First-principles data

tilasite (CaMg(AsO4)F), negative charge carriers (e⁻) by HSE06 + spin-orbit coupling → thermopower at 600 K for a doping level of 1e+18 cm⁻³ -487 μV/K, thermopower at 600 K for a doping level of 1e+19 cm⁻³ -292 μV/K, thermopower at 600 K for a doping level of 1e+20 cm⁻³ -120 μV/K
ErCuPb (P63mc), electrons by r²SCAN + spin-orbit coupling (remark: The undoped crystal's own electrons and holes change the coefficient by 10 μV/K or more up to 10²¹ per cm³ at 300 K, up to 10²¹ at 600 K and up to 10²¹ at 900 K, and the second set's often at heavier doping and lower temperature too. Those values hang on the overlap, and on giving electrons and holes the same relaxation time. r2SCAN can close a real gap. In the DFT code and without spin-orbit coupling, HSE06 gives these bands no gap) → thermopower at 600 K for a doping level of 1e+18 cm⁻³ -26 μV/K, thermopower at 600 K for a doping level of 1e+19 cm⁻³ -26 μV/K, thermopower at 600 K for a doping level of 1e+20 cm⁻³ -27 μV/K, thermopower at 600 K for a doping level of 1e+21 cm⁻³ -27 μV/K